## GaRhV2 (I4/mmm)
r2SCAN meta-GGA results
formation energy from the elements: -0.47 eV/atom

## ZnSc2 (I4/mmm)
GGA-PBEsol results
remark: without LO-TO splitting
highest optical phonon frequency at Γ: 186 cm^-1

## Sc2SrSi3O10 (P2_1/m)
r²SCAN shifted to the HSE06 gap results
direct optical absorption onset E_onset at 1 μm⁻¹: 6.94 eV
calculated absorption onset relative to the band gap: 0.15 eV
direct optical absorption onset E_onset at 10 μm⁻¹: 7.01 eV
direct-transition absorption coefficient α(589 nm): 0.00 per μm
limiting efficiency of a 0.5-micrometre-thick solar cell based on the direct absorption spectrum: 0.0 %

## Rh2Ca5 (C2/c)
r2SCAN meta-GGA results
mean Bader atomic volume of calcium: 18.0 Å³
mean Bader atomic volume of rhodium: 53.2 Å³

## ordered CsBa0.25Sr0.75Bi (I-42m)
r2SCAN meta-GGA results
remark: without LO-TO splitting
highest optical phonon frequency at Γ: 133 cm^-1

## SnAlAg2S4 (I-4)
r2SCAN meta-GGA results
n(Ag 4d) per atom summed over filled states: 9.8
E_F-referenced center of mass of the occupied Ag 4d partial DOS: -3.92 eV
n(Al 3p) per atom summed over filled states: 1.6
n(Sn 5s) per atom summed over filled states: 1.6
E_F-referenced center of mass of the occupied Sn 5s partial DOS: -6.85 eV
n(Sn 5p) per atom summed over filled states: 1.7

## HfKCs2OF5 (I4mm)
r2SCAN meta-GGA results
V/N: 19.9 Å³/atom

## Ba4N2ClF (R-3m)
r²SCAN+rVV10 shifted to the HSE06 gap results
index of refraction at 589 nm for light polarized perpendicular to the c-axis: 2.42
refractive index along the c axis at 589 nm: 2.38

## AuSr2O2I (R-3m)
GGA-PBEsol results
electron effective mass: 0.59 mₑ

## Au2Pd5Mo (I4/mmm)
r2SCAN meta-GGA results
fractional change in magnetic moment per fractional change in volume: 3.35
bulk modulus: 184 GPa

## Mg2CaTe3 (Cmcm)
GGA-PBEsol results
bulk elastic modulus: 36 GPa

## MnYB (P4/nmm)
r²SCAN+rVV10 results
mean atoms-in-molecules (AIM) charge on Y: 1.26 e
mean atoms-in-molecules (AIM) charge on Mn: 0.32 e
mean atoms-in-molecules (AIM) charge on B: -1.58 e

## ordered BaAu2In0.5Al1.5 (P-4m2)
r2SCAN meta-GGA results
C_abs/V of a small sphere in water (400–700 nm): 26 μm²/μm³
C_abs/V of a small sphere in water (700–1350 nm): 4.4 μm²/μm³

## Ti3SrBa2O9 (Cmm2)
r2SCAN meta-GGA results
spontaneous polarization P_s: 34.7 μC cm⁻²
upper limit of the energy barrier to polarisation reversal: 3.1 meV/atom
polar well depth ΔE per atom (upper bound): 3.1 meV/atom
upper bound on the ideal switching field: 1.7 MV/cm
energy difference ΔE (non-polar reference minus polar structure): 3.1 meV/atom

## Ba2SrIn2As4 (C2/m), at 600 K
r²SCAN+rVV10 results
phonon frequency below which 50% of the heat is carried: 36 cm^-1
phonon frequency below which 90% of the heat is carried: 90 cm^-1

## Sn2CsCl5 (I4/mcm), p-type transport
r²SCAN with spin–orbit coupling results
maximum PF/τ at 300 K: 11 ×10¹⁰ W/(m K² s)
maximum PF/τ at 600 K: 14 ×10¹⁰ W/(m K² s)
maximum PF/τ at 900 K: 14 ×10¹⁰ W/(m K² s)

## SnSeS (C2/m)
r²SCAN with spin–orbit coupling results
VB spin splitting: 0.00 meV
valence-band spin-splitting coefficient α: 0.00 eV Å
conduction band spin-splitting energy: 0.00 meV
linear spin-splitting coefficient of the conduction band: 0.00 eV Å

## BaOCNI (Pnma)
r²SCAN shifted to the HSE06 gap results
long-wavelength refractive index: 1.86
electronic part of the relative permittivity (ε_el): 3.44
refractive index at 589 nm: 1.90
birefringence Δn at long wavelengths: 0.161
optical anisotropy Δn (589 nm): 0.170
Abbe number: 31

## In3Ag2PtY3 (P-62m)
r2SCAN meta-GGA results
DOS at E_F with SOC: 0.52 per eV per atom

## PdK2I2Br2 (Pmm2)
r²SCAN+rVV10 results
m*_h,a: 0.77 mₑ
b-axis hole mass m_h,b: 4.5 mₑ
c-axis hole mass m_h,c: 8.3 mₑ

## SnGe3C2 (Cm), at 8 GPa
SevenNet-0 (machine-learned potential) results
remark: doubtful: it relaxed to a cell whose proportions differ from the given one's by over 8%; without LO-TO splitting
highest optical phonon frequency at Γ: 1071 cm^-1

## Ir(001)/V2O5(001) (shcherbinaite type) interface
r²SCAN+rVV10 results
remark: this method failed a lab check: a work of adhesion's change between two substrates
W_sep: 1.09 J/m^2
W_ad (capped at 2γ_metal): 1.09 J/m^2
Young contact angle θ_Y: 134 degrees

## ordered Mg0.5Zn0.5Cu (P4/mmm)
r2SCAN meta-GGA results
imaginary part of the interband dielectric function at 3 eV: 11
imaginary part of the interband dielectric function at 5 eV: 3.7

## Fe3SrSi2 (P6_3/mmc)
r2SCAN meta-GGA results
V/N: 16.8 Å³/atom

## GaBe2CuSe4 (I-42m), at 300 K
r2SCAN meta-GGA results
cubic anharmonic force as a percentage of the harmonic force at classical thermal displacements: 18
% of heat-carrying phonon scattering from 4ph processes: 9
Wigner coherence term as a percentage of total κ_L: 1

## Sc2PtAs (P21/m), (100) surface, slab: large
RPBE results
H adsorption energy (RPBE): -0.30 eV
adsorption energy of CH3 calculated with the RPBE functional: 0.97 eV
ΔE_H* − ΔE_CH3* from RPBE: -1.27 eV

## ordered In0.6Ga0.4P0.6As0.4 (Imm2), -1% biaxial strain in the (001) plane
r2SCAN meta-GGA results
remark: without LO-TO splitting
highest optical phonon frequency at Γ: 351 cm^-1

## Al3Cu4Mg2 (Cmce)
r2SCAN meta-GGA results
electronic DOS at the Fermi energy: 0.35 per eV per atom

## NiSr4O6 (R-3c)
r²SCAN+U results
strontium phonon band centre: 150 cm^-1
nickel phonon band centre: 324 cm^-1
oxygen phonon band centre: 378 cm^-1

## α-SrSiO3 (C2/c), Li on Sr's site, site 8f at 0.09 0.24 0.5
r²SCAN with HSE06 band edges results
remark: further charges may be stable
number of unpaired spins in charge state 0: 1
number of unpaired spins in charge state -1: 0.00

## GaMoNbTi (P4mm)
r2SCAN meta-GGA results
imaginary part of the interband dielectric function at 0.5 eV: 43
imaginary part of the interband dielectric function at 0.75 eV: 46
imaginary part of the interband dielectric function at 1 eV: 45
imaginary part of the interband dielectric function at 1.25 eV: 40
imaginary part of the interband dielectric function at 1.5 eV: 34
imaginary part of the interband dielectric function at 2 eV: 32

## BPS4 (I222)
r²SCAN+rVV10 and r²SCAN results
dimensionless Fröhlich coupling strength for electrons: 0.612
e⁻ polaron binding energy: 44 meV
electron-polaron mass m_pol: 1.1 mₑ
Fröhlich coupling constant α for holes: 0.678
hole-polaron binding energy E_b: 48 meV
hole effective mass including the polaron correction: 1.8 mₑ